{"compound": "BiInO3 (bismuth indate)", "space_group": "R3c, rhombohedral", "method": "DFT-HSE06", "net moment [μB per formula unit]": 0.00}
{"compound": "CdCl2 (cadmium chloride)", "space_group": "R-3m, rhombohedral", "method": "vdW-DF3-opt2", "net moment [μB per formula unit]": 0.00}
{"compound": "GdKFr2I6", "space_group": "Fm-3m, cubic", "method": "r2SCAN+rVV10", "net moment [μB per formula unit]": 7.0}
{"compound": "Ga2O3 (gallium oxide)", "space_group": "C2/m, monoclinic", "method": "DFT-r2SCAN", "net moment [μB per formula unit]": 0.00}
{"compound": "RhNi5MnTa", "space_group": "Pmmm, orthorhombic", "method": "DFT-PBEsol", "remark": "another spin order may be lower", "net moment [μB per formula unit]": 4.08}
{"compound": "Cu2TaBaAs3", "space_group": "C2, monoclinic", "method": "DFT-r2SCAN", "net moment [μB per formula unit]": 0.00}
{"compound": "L12 SnPd3", "space_group": "Pm-3m, cubic", "method": "DFT-PBEsol", "net moment [μB per formula unit]": 0.00}
{"compound": "GaFe2La2", "space_group": "Immm, orthorhombic", "method": "DFT-r2SCAN", "net moment [μB per formula unit]": 0.00}
{"compound": "CeKSeS", "space_group": "R3m, rhombohedral", "method": "r2SCAN+rVV10", "net moment [μB per formula unit]": 1.0}
{"compound": "Co12Y2P7", "space_group": "P-6, hexagonal", "method": "DFT-r2SCAN", "net moment [μB per formula unit]": 9.14}
{"compound": "SiAsH", "space_group": "P21/m", "method": "HSE06+D3", "net moment [μB per formula unit]": 0.00}
{"compound": "CoUBa2O6", "space_group": "Fm-3m, cubic", "method": "PBEsol+U", "remark": "other calculations of this phase find no net moment", "net moment [μB per formula unit]": 3.0}
{"compound": "CrSrF4", "space_group": "I4/mcm, tetragonal", "method": "r2SCAN+U", "remark": "the magnetic order is undecided", "net moment [μB per formula unit]": 4.00}
{"compound": "TaBO4", "space_group": "I41/amd", "method": "r2SCAN+rVV10", "net moment [μB per formula unit]": 0.00}
{"compound": "FeNaS2", "space_group": "Cmce, orthorhombic", "method": "DFT-r2SCAN", "net moment [μB per formula unit]": 0.00}
{"compound": "IrMoTaMn", "space_group": "F-43m, cubic", "method": "DFT-PBEsol", "remark": "another spin order may be lower", "net moment [μB per formula unit]": 2.91}